Calculated properties

With r2SCAN+D3(BJ)-ATM, we obtain for the (001) surface of orthorhombic ScPdIn$_2$ [Cmcm, orthorhombic] (7.3 Å film) (remark: doubtful: the differences between the cells may be largely numerical noise or rounding) an electron work function of 4.0 eV. With r2SCAN+rVV10, we obtain for tetragonal ZnSiSb$_2$ [I$\bar{4}$2d, tetragonal] (at 600 K) a phonon frequency at 50% of cumulative κ$_{lat}$ (grain size 100 nm) of 54 cm⁻¹ and a phonon frequency at 90% of cumulative κ$_{lat}$ (grain size 100 nm) of 107 cm⁻¹.